DFT results

When copper beryllium aluminum selenide (CuBe$_{2}$AlSe$_{4}$) (space group P222$_{1}$) is calculated with DFT-HSE06, the cell volume (Z = 2) is 310.2 Å³.

When the Zr-Sc-In-Al compound ZrSc$_{3}$In$_{2}$Al$_{2}$ (space group I4mm) is calculated with DFT-r2SCAN, the volume of the conventional unit cell is 330.9 Å³ and the number of formula units Z is 2.

We ran DFT-r2SCAN on zirconium boride (ZrB$_{8}$) (space group R$\bar{3}$m) and found that its unit cell volume (hexagonal axes) is 1533 Å³ and its number of formula units Z is 21.

When Ag5Cu2In5 (space group P3m1) is calculated with DFT (LDA), the conventional cell volume (12 atoms) is 219.6 Å³.